Simulation summary

1. TiSb2 in I4/mcm: LDA (remark: doubtful) density of states within about 0.2 eV of the Fermi level 0.262 states/eV per atom
2. hexagonal ReB₂, +0.5% axial strain in the [0001] direction: WC density of states within about 0.2 eV of the Fermi level 0.215 states/eV per atom
3. rocksalt ZrS: PBE density of states within about 0.2 eV of the Fermi level 0.637 states/eV per atom, mean Fermi velocity 8.218 10⁵ m/s, shear modulus (Hill average) 55.93 GPa, Young's modulus (Hill average) 147.6 GPa, elastic constant C11 319.3 GPa, elastic constant C12 44.70 GPa
4. rocksalt TiN in Fm-3m, -1.2% axial strain in the [110] direction: r2SCAN density of states within about 0.2 eV of the Fermi level 0.406 states/eV per atom, mean Fermi velocity 7.279 10⁵ m/s, Drude plasma energy (mean over directions) 7.900 eV, resistivity times mean free path, ρλ (mean over directions) 5.980 10⁻¹⁶ Ω m², energy relative to the unstrained cell 1.990 meV/atom, uniaxial stress, positive in tension -5.812 GPa; vs measured: unstrained TiN (Fm-3m): plasma energy 7 eV
5. WC-type MoP, at 4 GPa: PBE density of states within about 0.2 eV of the Fermi level 0.389 states/eV per atom, mean Fermi velocity 6.220 10⁵ m/s, Drude plasma energy (mean over directions) 5.494 eV, Drude plasma energy (in the basal plane) 5.186 eV, Drude plasma energy (along c) 6.063 eV, resistivity times mean free path, ρλ (mean over directions) 11.13 10⁻¹⁶ Ω m²
6. LaGeSi in P6₃/mmc: LDA density of states within about 0.2 eV of the Fermi level 0.721 states/eV per atom
7. TaWVRu in F-43m: AM05 density of states within about 0.2 eV of the Fermi level 0.629 states/eV per atom, mean Fermi velocity 3.024 10⁵ m/s
8. MoCoCu2 in P4mm: r2SCAN density of states within about 0.2 eV of the Fermi level 0.686 states/eV per atom, mean Fermi velocity 3.363 10⁵ m/s, Drude plasma energy (mean over directions) 5.074 eV, Drude plasma energy (in the basal plane) 5.679 eV, Drude plasma energy (along c) 3.568 eV, resistivity times mean free path, ρλ (mean over directions) 10.05 10⁻¹⁶ Ω m²
9. rutile-type IrO₂, under biaxial strain of +2.4% in the (001) plane, other dimensions fixed: LDA density of states within about 0.2 eV of the Fermi level 0.511 states/eV per atom
10. TaMoW₂ in P4/mmm: PBE density of states within about 0.2 eV of the Fermi level 0.386 states/eV per atom
11. TaTiC₂ in P-4m2, using the TaSiC₂ cell parameters: PBEsol density of states within about 0.2 eV of the Fermi level 0.340 states/eV per atom, mean Fermi velocity 5.624 10⁵ m/s, Drude plasma energy (mean over directions) 4.991 eV, Drude plasma energy (in the basal plane) 5.104 eV, Drude plasma energy (along c) 4.757 eV, resistivity times mean free path, ρλ (mean over directions) 11.89 10⁻¹⁶ Ω m²
12. Zn₂Pb in Fm-3m: r2SCAN density of states within about 0.2 eV of the Fermi level 0.259 states/eV per atom, mean Fermi velocity 11.35 10⁵ m/s
13. TiAgAl2 in P-6m2: r2SCAN density of states within about 0.2 eV of the Fermi level 0.434 states/eV per atom, mean Fermi velocity 4.072 10⁵ m/s, shear modulus (Hill average) 66.71 GPa, Young's modulus (Hill average) 167.6 GPa, elastic constant C11 191.1 GPa, elastic constant C12 74.17 GPa
14. rock-salt ZrC in Fm-3m, +3% biaxial strain in the (001) plane, other dimensions held: PBEsol density of states within about 0.2 eV of the Fermi level 0.156 states/eV per atom, mean Fermi velocity 5.448 10⁵ m/s, Drude plasma energy (mean over directions) 3.171 eV, Drude plasma energy (in the basal plane) 3.200 eV, Drude plasma energy (along c) 3.112 eV, resistivity times mean free path, ρλ (mean over directions) 30.82 10⁻¹⁶ Ω m²
15. CrTiHfN3 in Imm2: r²SCAN+rVV10 density of states within about 0.2 eV of the Fermi level 0.300 states/eV per atom, spin polarisation near the Fermi level -25.40 %, largest spin moment on one atom 2.815 μB
16. ordered W₀.₅Mo₀.₅Ge₂ in P4/mmm: RPBE density of states within about 0.2 eV of the Fermi level 0.248 states/eV per atom
17. CoTe in P6₃/mmc: PBE (remark: doubtful) density of states within about 0.2 eV of the Fermi level 0.850 states/eV per atom, mean Fermi velocity 3.187 10⁵ m/s
18. alpha-NbPd₃: r2SCAN density of states within about 0.2 eV of the Fermi level 0.441 states/eV per atom, mean Fermi velocity 4.829 10⁵ m/s
19. B2 RuAl: PBE density of states within about 0.2 eV of the Fermi level 0.800 states/eV per atom, mean Fermi velocity 5.506 10⁵ m/s, Drude plasma energy (mean over directions) 7.665 eV, resistivity times mean free path, ρλ (mean over directions) 5.653 10⁻¹⁶ Ω m²
20. YHg in Pm-3m: WC density of states within about 0.2 eV of the Fermi level 1.169 states/eV per atom, mean Fermi velocity 3.220 10⁵ m/s
21. Ta₃Au in Pm-3n, using the Zr₃Au cell parameters: r²SCAN+SOC density of states within about 0.2 eV of the Fermi level 1.304 states/eV per atom
22. Ag3Sb in Pmmn, (100) surface, 12.0 Å film: PBEsol density of states within about 0.2 eV of the Fermi level 0.277 states/eV per atom
23. 3R-CaSi₂ in R-3m: vdW-DF-C09 density of states within about 0.2 eV of the Fermi level 0.232 states/eV per atom, mean Fermi velocity 4.160 10⁵ m/s
24. hcp Lu: PBE+D3 density of states within about 0.2 eV of the Fermi level 1.600 states/eV per atom, mean Fermi velocity 3.274 10⁵ m/s